Computed values

Formula, Symmetry, expt., Method, Result
Ti-Ni-Cu compound Ti4Ni15Cu, P4/mmm, -, DFT (r2SCAN), volume 11.2 Å³ per atom
LiAlH4, P21/c, "LiAlH4 (monoclinic, P21/c): formation enthalpy = -117 kJ/mol (298.15 K)", r2SCAN0, formation energy -0.25 eV per atom